{"compound": "YNi3As2", "space_group": "P-3m1", "method": "r²SCAN", "density of electronic states at ε_F [per eV per atom]": 0.54}
{"compound": "Pt3Cd", "space_group": "Cmmm", "method": "r²SCAN", "density of electronic states at ε_F [per eV per atom]": 0.80}
{"compound": "ZrSbS4", "space_group": "C2/m", "method": "r2SCAN+rVV10", "density of electronic states at ε_F [per eV per atom]": 0.32}
{"compound": "HfWZn4", "space_group": "F-43m", "method": "r²SCAN", "density of electronic states at ε_F [per eV per atom]": 0.43}
{"compound": "Cu3Zn", "space_group": "I4/mmm", "method": "r²SCAN", "density of electronic states at ε_F [per eV per atom]": 0.27}
{"compound": "Zr2Pt3Au3", "space_group": "R32", "method": "r²SCAN", "density of electronic states at ε_F [per eV per atom]": 0.41}
{"compound": "Ti4WIr5", "space_group": "P4/mmm", "method": "r²SCAN", "density of electronic states at ε_F [per eV per atom]": 0.80}
{"compound": "LaNiPO", "space_group": "P4/nmm", "method": "r²SCAN", "density of electronic states at ε_F [per eV per atom]": 0.33}
{"compound": "AgCd2GaSe4", "space_group": "Pm", "method": "r2SCAN+rVV10", "density of electronic states at ε_F [per eV per atom]": 0.056}
{"compound": "Y3Au4Zn4", "space_group": "Immm", "method": "r²SCAN", "density of electronic states at ε_F [per eV per atom]": 0.49}
{"compound": "Sc5PdIn4", "space_group": "P4/mmm", "method": "r²SCAN", "density of electronic states at ε_F [per eV per atom]": 0.58}
{"compound": "Ca3MgZn3", "space_group": "P21/m", "method": "r²SCAN", "density of electronic states at ε_F [per eV per atom]": 0.67}
{"compound": "ZrPdAg", "space_group": "P63/mmc", "method": "r²SCAN", "density of electronic states at ε_F [per eV per atom]": 0.63}
{"compound": "Sc4AuC2S", "space_group": "P-6m2", "method": "r²SCAN", "density of electronic states at ε_F [per eV per atom]": 0.29}
{"compound": "DyCo2Si2", "space_group": "I4/mmm", "method": "r²SCAN", "density of electronic states at ε_F [per eV per atom]": 0.43}
{"compound": "MgPtAl", "space_group": "Pnma", "method": "r²SCAN", "density of electronic states at ε_F [per eV per atom]": 0.33}
{"compound": "Li4Y3US8", "space_group": "R-3m", "method": "r²SCAN", "density of electronic states at ε_F [per eV per atom]": 0.046}
{"compound": "NaLi5Sn4", "space_group": "R3m", "method": "r²SCAN", "density of electronic states at ε_F [per eV per atom]": 0.23}
{"compound": "Y2MgIr", "space_group": "P4/mmm", "method": "r²SCAN", "density of electronic states at ε_F [per eV per atom]": 0.67}
{"compound": "Sr8Sc", "space_group": "I4/mmm", "method": "r²SCAN", "density of electronic states at ε_F [per eV per atom]": 1.13}
{"compound": "La3TeS2", "space_group": "P-3m1", "method": "r2SCAN+rVV10", "density of electronic states at ε_F [per eV per atom]": 0.54}
{"compound": "ordered Fe3Ga0.5Al0.5", "space_group": "Cmmm", "method": "r²SCAN", "density of electronic states at ε_F [per eV per atom]": 0.40}
{"compound": "YCoNiB2", "space_group": "I-4m2", "method": "r²SCAN", "density of electronic states at ε_F [per eV per atom]": 0.42}
{"compound": "EuMgNi2Ge2", "space_group": "P-3m1", "method": "r²SCAN", "density of electronic states at ε_F [per eV per atom]": 0.59}
{"compound": "Ni2PdTe6", "space_group": "P-31m", "method": "r2SCAN+rVV10", "density of electronic states at ε_F [per eV per atom]": 0.46}
{"compound": "Sr2Ge2Si", "space_group": "C2/m", "method": "r²SCAN", "density of electronic states at ε_F [per eV per atom]": 0.29}
{"compound": "Ca3CuAl3Si2", "space_group": "P-62m", "method": "r²SCAN", "density of electronic states at ε_F [per eV per atom]": 0.22}
{"compound": "AuSn3P", "space_group": "P21/m", "method": "r2SCAN+rVV10", "density of electronic states at ε_F [per eV per atom]": 0.29}
{"compound": "Y2MnRh4P3", "space_group": "P-4m2", "method": "r²SCAN", "density of electronic states at ε_F [per eV per atom]": 0.47}
{"compound": "Ca3Pd2Pt", "space_group": "P4/mmm", "method": "r²SCAN", "density of electronic states at ε_F [per eV per atom]": 0.27}
{"compound": "PdAg6Au5", "space_group": "Immm", "method": "r²SCAN", "density of electronic states at ε_F [per eV per atom]": 0.22}
{"compound": "Y3BiSb2", "space_group": "P-3m1", "method": "r2SCAN+rVV10", "density of electronic states at ε_F [per eV per atom]": 0.11}